First-principles data

| Formula | Space group | Method | Remark | Curie Weiss temperature [K] |
|---|---|---|---|---|
| La3Al2CrO9 | P-3m1 | r2SCAN+U | - | -34 |
| Ta$_2$MnF$_{12}$ | P-1 | r2SCAN+U+rVV10 | - | -0.091 |
| AgTlKF$_6$ | C2 | r2SCAN | - | 1.0 |
| V$_2$O$_3$F$_3$ | P1 | r2SCAN+U | Some of its fitted couplings may be false, so none of these values can be relied on | -10 |
| IrPdAgF$_6$ | P4$_2$nm | r2SCAN | - | -74 |
| GaGd$_3$O$_6$ | Cmc2$_1$ | r2SCAN | - | -19 |
| Y8Zn2S | C2/m | r2SCAN | - | 158 |
| ReGd$_3$O$_7$ | Cmcm | r2SCAN | - | -16 |
| BiGd$_3$O$_4$Br$_4$ | Amm2 | r2SCAN+rVV10 | - | -16 |
| double perovskite OsScCa$_2$O$_6$ | - | r2SCAN | - | -272 |
| ZrCoRbS$_3$ | P2$_1$/m | r2SCAN | - | -326 |